A Sb vacancy (V(Sb)) in Ba₂MgBiSb (Cmc2₁, orthorhombic) was studied in r²SCAN+rVV10 with HSE06 band edges (remark: further charges may be stable), where its zero-phonon line (ZPL) for electron capture at q = +2 equals 0.64 eV, its reorganisation energy λ for electron capture by a centre of charge +2 equals 0.21 eV, its mean energy of the phonons coupled to electron capture by a center of charge +2 equals 15 meV, its lower bound on the Huang–Rhys factor S for electron capture in charge state +2 equals 14.3, its classical NMP barrier (e⁻ capture, initial charge state +2) equals 0.22 eV and its luminescence peak if a centre of charge +2 captures an electron radiatively equals 0.43 eV.
Within DFT-r2SCAN, SiO2 (Cc) (+1.6% biaxial strain in the (010) plane, other dimensions held) is found to have a lowest zone-center optical phonon frequency (negative if imaginary) of 35.30 1/cm, an ε∞ (isotropic average) of 2.111 and an orientationally averaged refractive index in the long-wavelength limit of 1.453. Measurements on unstrained SiO2 (tridymite, Cc) find a refractive index of 1.47 (at 589 nm, average over directions). Measurements on unstrained SiO2 (α-quartz, P3121) find an electronic permittivity of 2.4.
Within DFT-r2SCAN, the (100) facet of rock-salt cadmium sulfide (Fm3̄m, cubic) (outermost layer CdS, subsurface CdS) is found to have a surface formation energy of 0.37 J m-2.
Ca₅Pt₂Bi (I4/mcm, tetragonal) was studied in DFT-r2SCAN, where its real permittivity ε′ at 633 nm equals 3.7 and its imaginary dielectric function ε2(633 nm) equals 10.
The (110) facet of D03 Fe₃Ge (4.0 Å thick) was studied in MGGAC, where its work function equals 4.59 eV.
Within SevenNet-0 (machine-learned potential), ErIrSi₃ (I4mm, tetragonal) is found to have a compression modulus of 129 GPa.
Within DFT (LDA), RhSn₂ (Fm3̄m, cubic) is found to have a lowest zone-center optical phonon frequency (negative if imaginary) of 150.7 1/cm.
CdGaSbTe (Pmn2₁, orthorhombic) was studied in DFT-r2SCAN, where its total magnetic moment per atom equals 0.00 μB/atom.
Within r²SCAN+rVV10, AcHI (R-3m) is found to have a real permittivity ε′ at 633 nm of 7.7 and an imaginary dielectric function ε2(633 nm) of 12.
Within DFT-r2SCAN, CuV₂Te₄ (Pm, monoclinic) is found to have an elastic stiffness C46 of 0.4 GPa.
La₃Au₄Si₄ (Immm, orthorhombic) was studied in r²SCAN+rVV10, where its volume per atom equals 21.4 Å³/atom.
CaSbO₃ (R3̄, rhombohedral) (sheared by +4.5% between the [112̄0] and [0001] axes) was studied in LAK, where its strong-absorption onset (α = 10 μm⁻¹) equals 2.801 eV, its R(589 nm) equals 17.06 %, its refractive index n (λ = 589 nm) equals 2.407, its k at 589 nm equals 0.000, its refractive index n (λ = 193 nm) equals 2.015 and its k at 193 nm equals 1.032.
the MgGeAs₂(001) (I4̄2d)/Ge(100) (Fd3̄m) interface, coincidence cell 3 was studied in r²SCAN+rVV10, where its shortest interatomic distance across the interface equals 2.46 Å.
SmMg₂H₇ (P4₁2₁2, tetragonal) was studied in DFT-r2SCAN, where its Fröhlich α (electrons) equals 1.83, its electron polaron binding energy Ep equals 224 meV, its hole polaron coupling constant (Froehlich alpha) equals 1.53, its polaron binding energy for holes equals 188 meV and its average ħω_LO equals 119 meV.
Na6VF12 (P-1) was studied in DFT-r2SCAN, where its formation energy equals -2.78 eV per atom.
BaAg₂SbAs (P4/mmm, tetragonal) (2:2 superlattice) was studied in MACE-MPA-0 (machine-learned potential), where its volume per atom equals 26.0 Å³/atom.
AlLa₂ (C2/c, monoclinic) was studied in DFT-PBEsol, where its average distance from the Al site to its 12 nearest neighbors equals 3.433 Å.
Within DFT-r2SCAN, YMgPdAu (F4̄3m, cubic) is found to have a lightness (L*) of 84, an a* (CIELAB colour) of 6, a b* of 31 and a metric chroma C*ab of 32.
Within DFT-r2SCAN, YIrC₂ (Amm2, orthorhombic) is found to have an elastic stiffness C11 of 184 GPa, an elastic stiffness C12 of 95.7 GPa, an elastic stiffness C13 of 72.4 GPa, an elastic stiffness C22 of 395 GPa, an elastic stiffness C23 of 252 GPa and an elastic stiffness C33 of 337 GPa.
An Al antisite on the Ti site (Al(Ti)) in MgAl₂TiO₆ (R3, rhombohedral) was studied in r²SCAN with HSE06 band edges, where its zero-phonon line (ZPL) for electron capture at q = 0 equals 3.83 eV, its reorganisation energy λ for electron capture by a centre of charge 0 equals 1.37 eV, its mean energy of the phonons coupled to electron capture by a center of charge 0 equals 69 meV, its lower bound on the Huang–Rhys factor S for electron capture in charge state 0 equals 19.9, its classical NMP barrier (e⁻ capture, initial charge state 0) equals 1.11 eV and its luminescence peak if a centre of charge 0 captures an electron radiatively equals 2.47 eV.
C₄H₁₂Cl₄N₂Pt (Cmce, orthorhombic) was studied in r²SCAN+rVV10, where its formation energy equals -0.42 eV per atom.
Within GW (G₀W₀@PBE), C₁₂O₁₂Ru₄S₄ (I4̄3m, cubic) is found to have a calculated lowest direct band-gap energy E_dir of 4.339 eV.
Within HSE06 + spin-orbit coupling, Ca₄Ni₃C₅ (C2/m, monoclinic) is found to have a Seebeck coefficient S of the undoped material at room temperature along the principal axis of lowest conductivity of -23 μV/K, a Seebeck coefficient S of the undoped material at 600 K along the principal axis of lowest conductivity of -46 μV/K and a Seebeck coefficient S of the undoped material at 900 K along the principal axis of lowest conductivity of -68 μV/K.
Within r²SCAN+rVV10, Cs2Li2ThTe4 (C2/m) is found to have a phonon contribution to the Helmholtz free energy (T = 50 K) of 22 meV atom⁻¹, a phonon contribution to the Helmholtz free energy (T = 100 K) of 14 meV atom⁻¹, a phonon contribution to the Helmholtz free energy (T = 200 K) of -16 meV atom⁻¹, a phonon contribution to the Helmholtz free energy (T = 298 K) of -57 meV atom⁻¹, a phonon contribution to the Helmholtz free energy (T = 600 K) of -225 meV atom⁻¹ and a phonon contribution to the Helmholtz free energy (T = 1000 K) of -509 meV atom⁻¹.